Computed values

[r2SCAN with the RPA's correction] m-zirconia, V_O^0: RPA-corrected E_f(V_O) = 6.59 eV